DFT results

| Crystal | Space group | Case | Theory | Surface ionization energy [eV] |
|---|---|---|---|---|
| chalcopyrite ZnGeAs2 (001) surface | - | terminated by a half-occupied layer of As, with ZnGe beneath, from the bulk band edges | r²SCAN | 5.09 |
| Gd1 La7 O12 (011) surface | I2_12_12_1, #24 | LaO2-terminated, with O, 2 La, O, LaO2 and La4O6 beneath, from the bulk band edges | r²SCAN | 4.47 |